r2SCAN meta-GGA predicts that Ca3Cu3AsPSb (P-62c) has a cell volume (18 atoms) of 348.4 Å³ and a volume per atom of 19.35 Å³. r2SCAN meta-GGA gives AcLaF6 (Fm-3m) a cell volume (32 atoms) of 413.8 Å³.